WMo [No. 65] / DFT (PBEsol) / cell volume 62.17 Å³ / number of formula units Z 2
Zn2SnSiO6 [No. 146] / DFT (PBEsol) / cell volume (hexagonal axes) 296.1 Å³ / number of formula units Z 3
MnSO4·5H2O [P-1] / r²SCAN+U+rVV10 / cell volume (42 atoms) 364.6 Å³
Ca3Sc7Pt9 [No. 160] / r2SCAN meta-GGA / cell volume (hexagonal axes, Z = 3) 1110 Å³
chalcopyrite-type ZnGeP2 / DFT (PBE) / cell volume (16 atoms) 328.0 Å³
Sr3Cu2Sc2O5S2 [I4/mmm] / DFT (PBEsol) / cell volume (28 atoms) 418.6 Å³ / volume per atom 14.95 Å³
ScPdAg [I4mm] / rev-vdW-DF2 / cell volume (6 atoms) 106.2 Å³
Ba3La2Ge2Te4 [No. 160] / r²SCAN+rVV10 / cell volume (hexagonal axes) 1164 Å³ / number of atoms in the cell 33 / volume per atom 35.27 Å³
LiFeO2 [No. 141] / rigid-ion Morse (force field) / cell volume (16 atoms) 134.2 Å³
La2CuMnO6 [No. 2] / r²SCAN+rVV10 / cell volume (Z = 2) 232.2 Å³
LaRh4Pb12 [Im-3] / r2SCAN meta-GGA / cell volume 920.4 Å³ / number of atoms in the cell 34
BaMn2Sb2 [No. 139] / r2SCAN meta-GGA / cell volume (10 atoms) 281.7 Å³
Nb5RuSi2 [No. 115] / MACE-MPA-0 (machine-learned potential) / cell volume 129.4 Å³ / number of atoms in the cell 8 / volume per atom 16.17 Å³
K3Tl2Br5 [I4/mmm] / r2SCAN meta-GGA / cell volume 731.8 Å³ / number of formula units Z 2
Mn6PtSi [No. 187] / r2SCAN meta-GGA / cell volume 114.6 Å³ / number of atoms in the cell 8 / volume per atom 14.32 Å³
RhPtGa2 [No. 123] / DFT (PBEsol) / cell volume (Z = 1) 56.39 Å³
orthorhombic ZnGeN2 [No. 33] / PET-OMAD-S (machine-learned potential) / cell volume 181.1 Å³ / number of atoms in the cell 16
Li2AuNbO4 [No. 187] / DFT (PBEsol) / cell volume 107.3 Å³ / number of formula units Z 1 / volume per atom 13.41 Å³
ordered Sn0.25Ge0.75Se0.75Te0.125S0.125 [No. 44] / DFT (PBEsol) / cell volume 742.3 Å³ / number of atoms in the cell 32 / volume per atom 23.20 Å³
MgLa3S [No. 47] / DFT (PBEsol) / cell volume (Z = 1) 157.3 Å³ / volume per atom 31.47 Å³
BaCaCuN [No. 63] / PET-OMat-S (machine-learned potential) / cell volume (Z = 4) 385.8 Å³
GaTh3N5 [P4/ncc] / r²SCANh / cell volume (Z = 4) 538.2 Å³
CsAuZn2 [R3m] / rev-vdW-DF2 / cell volume (hexagonal axes) 348.8 Å³ / number of formula units Z 3
trigonal Te [No. 154] / PBE+D3(BJ) / cell volume (3 atoms) 96.11 Å³ / volume per atom 32.04 Å³